Simulation summary

r2SCAN run on CaCu2O4 (space group I41/a, no. 88) finished: electron Frohlich coupling = 1.11, electron polaron binding = 55 meV, electron polaron mass = 3.4 m_e, hole Frohlich coupling = 1.60, hole polaron binding = 80 meV, hole polaron mass = 7.8 m_e
r2SCAN+rVV10 run on Pm-3m RbAu(110) on Pnma LaRhO3(001) finished: work of separation = 1.25 J/m², shortest distance across = 2.71 Å, interface dipole = -1.69 eV
r2SCAN run on Sr3Pd3Al8 (space group Immm) finished: plasma frequency = 3.50 eV, rms Fermi velocity = 6.11 ×10⁵ m/s, resistivity times mean free path = 25.6 ×10⁻¹⁶ Ω m², lowest plasma frequency = 3.05 eV, highest plasma frequency = 3.85 eV, resistivity times mean free path along best axis = 20.7 ×10⁻¹⁶ Ω m²
r2SCAN run on ordered Ba0.5Sr0.5In3 (space group Pmm2, no. 25) finished: states at the Fermi level per eV per atom of its element (Ba 5d) = 0.41, states at the Fermi level per eV per atom of its element (Sr 4d) = 0.32, states at the Fermi level per eV per atom of its element (In 5s) = 0.067, states at the Fermi level per eV per atom of its element (In 5p) = 0.28